First-principles data

Task: estimate the WC result for AgGa2Ge [P4/mmm].
Answer: lowest ω<sub>opt</sub>(Γ) (< 0 if imaginary) -41.22 1/cm